DFT results

| Crystal | Symmetry | Functional | Volume of the conventional unit cell [Å³] | Number of formula units Z | Volume per atom [Å³] |
|---|---|---|---|---|---|
| SmAgUO₅ | Pca2₁ | DFT-r2SCAN | 480.6 | 4 | 15.02 |